First-principles data

We ran DFT-r2SCAN on Ba3P3N7 (space group P2/c) and found that its specific heat capacity at constant volume c<sub>V</sub> (T = 298 K) is 0.357 J/(g K).
When Ni on Sn's site in Cd2Sn2SbP3 (space group C2) is calculated with r2SCAN+rVV10 with HSE06 band edges, the ε(0/−) − E<sub>v</sub> is 0.34 eV and the E<sub>c</sub> − ε(0/−) is 0.46 eV.
When a fluorine vacancy in ScRhF<sub>6</sub> (space group R-3) (in the growth limit that most favours this defect) is calculated with r2SCAN with HSE06 band edges, the formation energy with the Fermi level at midgap is 1.99 eV.
We ran r2SCAN+U+rVV10 on Tl<sub>2</sub>MnBr<sub>4</sub>Cl (space group P4/mmm) and found that its DOS at the Fermi level (SOC included) is 0.16 per eV per atom.
We ran r2SCAN+U on BaLaTi<sub>2</sub>O<sub>5</sub> (space group P4/mmm) and found that its stiffness coefficient c<sub>11</sub> is 300 GPa, its stiffness coefficient c<sub>12</sub> is 137 GPa, its stiffness coefficient c<sub>13</sub> is 86.1 GPa, its stiffness coefficient c<sub>33</sub> is 207 GPa, its stiffness coefficient c<sub>44</sub> is 71.3 GPa and its stiffness coefficient c<sub>66</sub> is 103 GPa.
We ran DFT-r2SCAN on Ca<sub>2</sub>YNpO<sub>6</sub> (space group R3) and found that its energy above hull (E<sub>hull</sub>) is 50 meV/atom, its atomisation energy per atom is 6.43 eV/atom, its D<sub>calc</sub> is 5.72 g/cm^3 and its SOC-corrected formation energy is -3.475 eV/atom.
When Ti<sub>2</sub>Pd<sub>2</sub>InSb (space group I-42d) (calculated at 600 K) is calculated with DFT-r2SCAN, the median free path of the heat carriers is 47 nm, the κ-weighted median phonon speed is 2.6 km/s and the median phonon lifetime (heat-carrying modes) is 16 ps.
When Cd3BeS4 (space group I-42m) is calculated with DFT-HSE06, the calculated minimum direct band gap is 2.70 eV, the calculated band gap with SOC is 2.67 eV, the D<sub>calc</sub> is 4.46 g/cm^3 and the energy relative to competing phases is 38 meV/atom.
When a dilute Al solute in ε-Ti2N (space group P42/mnm) is calculated with DFT-r2SCAN (remark: it replaces Ti), the solution enthalpy at the solid solubility limit is 2.34 eV and the volume change is -1.8 Å³ per solute atom.
We ran DFT-r2SCAN on the (0001) surface of Ta7B2C6 (space group P63/mmc) and found that its surface energy per unit area is 2.94 J/m².
We ran DFT-r2SCAN on Zr<sub>4</sub>C<sub>2</sub>SeS (space group P-6m2) and found that its bulk modulus K is 166 GPa.
We ran DFT-PBEsol on In<sub>2</sub>Al<sub>3</sub>P<sub>3</sub>As<sub>2</sub> (space group R3m) and found that its lowest ω<sub>opt</sub>(Γ) (< 0 if imaginary) is 37.65 1/cm, its orientation-averaged phonon thermal conductivity at 300 K is 18.72 W/(m K), its κ<sub>L</sub> (⊥ c, 300 K) is 23.53 W/(m K) and its average κ<sub>L</sub> at 300 K (isotopically pure) is 18.75 W/(m K).
When MnFe<sub>3</sub>Si<sub>8</sub> (space group P4/mmm) is calculated with DFT-r2SCAN, the calculated bandgap energy is 0.00 eV.
When Pm-3m LuPd(110) on I-42d ZnGeP2(110) is calculated with r2SCAN+rVV10 with HSE06 band edges (remark: this method failed a lab check: a barrier's change between two metals on one substrate), the n-type SBH is 0.96 eV and the p-type SBH is 0.91 eV.
We ran DFT-r2SCAN on MoCoZn<sub>2</sub> (space group P4mm) and found that its reflectivity at 450 nm is 57 %, its reflectivity at 550 nm is 57 %, its reflectivity at 633 nm is 58 % and its reflectivity at 650 nm is 58 %.
We ran r2SCAN with HSE06 band edges on HfSi<sub>2</sub> deposited on Si(001), with Te segregated at the interface (remark: this method failed a lab check: a barrier's change on adding atoms) and found that its n-type SBH is 0.242 eV and its p-type SBH is 0.877 eV.
When Y3Mg2Zn9 (space group Immm) is calculated with r2SCAN+rVV10, with independent particles, the film extinction coefficient at 365 nm is 2.57 and the n (film, λ = 365 nm) is 1.96.
We ran DFT-r2SCAN on the (111) surface of TmTl (space group Pm-3m) (ending in Tl over Tm and, on the other side, ending in Tm over Tl) and found that its avg. surface energy γ<sub>s</sub> is 0.96 J/m² and its mean direction-averaged surface stress (tensile positive) is 1.4 N/m.
When P63/mmc Sr(10-11) on Imma SiB3(010) is calculated with r2SCAN+rVV10 with HSE06 band edges (remark: this method failed a lab check: a barrier's change between two metals on one substrate), the n-type SBH is 0.81 eV and the p-type SBH is 1.38 eV.
We ran DFT-PBEsol on Sc<sub>2</sub>Sb<sub>4</sub>O<sub>8</sub>BrCl (space group I4/mmm) (remark: without LO-TO splitting) and found that its maximum zone-center phonon frequency (no LO-TO splitting) is 597 1/cm.
When Ta<sub>2</sub>W<sub>4</sub>Nb (space group R-3m) is calculated with HSE12s (remark: without LO-TO splitting), the maximum zone-center phonon frequency (no LO-TO splitting) is 253 1/cm.
We ran DFT-HSE06 on Cu<sub>2</sub>Ni<sub>3</sub>Sn<sub>2</sub> (space group R-3m) and found that its formation energy per atom is -0.11 eV/atom.
We ran r2SCAN+rVV10 shifted to the HSE06 gap on Ag<sub>2</sub>HgSI<sub>2</sub> (space group Cmc2<sub>1</sub>) and found that its calculated absorption onset relative to the band gap is 0.11 eV, its lowest photon energy with direct absorption coefficient α<sub>dir</sub> ≥ 10 μm⁻¹ is 3.48 eV, its direct contribution to the absorption coefficient at 589 nm is 0.00 per μm and its ideal solar cell efficiency for a 0.5 μm thick absorber with direct absorption only is 12.0 %.
We ran DFT-PBEsol on PbCd<sub>2</sub>ZnSe<sub>4</sub>(010) surface (space group Cm) (6.4 Å thick layer) and found that its calculated bandgap energy is 1.51 eV.
When gamma-Cu<sub>3</sub>SbS<sub>3</sub> is calculated with DFT-r2SCAN, the electronic contribution to the dielectric constant is 9.29, the vibrational part of the static dielectric constant is 2.47, the refractive index (RI) is 3.05, the birefringence δ is 0.352, the reflectance R (hν < E<sub>g</sub>) is 0.256 and the electronic polarisability is 23.5 Å³ per formula unit.
When HoYO<sub>2</sub>Te (space group P2<sub>1</sub>/m) is calculated with DFT-r2SCAN, the effective mass of electrons at an angle of 11° to [10−1] is 0.43 m_e, the electron effective mass along the b axis is 0.87 m_e and the effective mass of electrons at an angle of 19° to [101] is 0.99 m_e.
When Ba<sub>6</sub>Gd<sub>2</sub>W<sub>3</sub>O<sub>18</sub> (space group R-3m) is calculated with DFT-r2SCAN, the density of states effective mass for electrons is 5.3 m_e, the N<sub>C</sub> (300 K) is 3e+20 per cm³, the ΔE to next CB (same spin) is 0.05 eV, the opposite-spin CB edge relative to the overall CB minimum is 0.02 eV, the m<sub>h</sub>* is 3.2 m_e and the valence-band density-of-states effective mass is 3.4 m_e.
When LaYTe2F2 (space group P2/m) is calculated with PET-MAD-S 1.6 (machine-learned potential) (remark: doubtful: the cell and its end members may not have kept one structure), the alloy formation enthalpy from the R-3m parent compounds LaTeF and YTeF is 12.60 meV/atom.
We ran r2SCAN+rVV10 on Tb<sub>6</sub>Br<sub>7</sub> (space group C2/m) and found that its Tb 5d partial density of states at the Fermi level per eV per Tb atom is 0.55 and its Br 4p partial density of states at the Fermi level per eV per Br atom is 0.039.
When Mn<sub>6</sub>In<sub>3</sub>GaAl<sub>2</sub> (space group Cm) is calculated with DFT-r2SCAN, the D<sub>calc</sub> is 6.786 g/cm^3, the ⟨d<sub>NN</sub>⟩ is 2.759 Å, the cell length a is 8.144 Å, the b-axis lattice constant is 7.831 Å, the unit cell dimension c is 6.449 Å and the β (conventional cell) is 108.3 degrees.
We ran r2SCAN+rVV10 on Sn<sub>2</sub>As<sub>2</sub>Te<sub>5</sub> (space group P-3m1) (ε<sub>biax</sub> = -1.5% in the (0001) plane, all other strains zero) and found that its calculated minimum direct energy gap is 0.190 eV.
When Ca<sub>2</sub>Pt<sub>4</sub>CuSi<sub>3</sub> (space group P-4m2) is calculated with DFT-r2SCAN, the principal component of the electric field gradient at the calcium site is 1.09 ×10²¹ V/m², the asymmetry parameter of the electric field gradient at Ca is 0.25, the size of the Ca NMR quadrupolar coupling C<sub>Q</sub> is 1.07 MHz, the highest pure quadrupole resonance frequency of calcium is 0.228 MHz, the principal component of the electric field gradient at the copper site is 0.53 ×10²¹ V/m² and the asymmetry parameter of the electric field gradient at Cu is 0.00.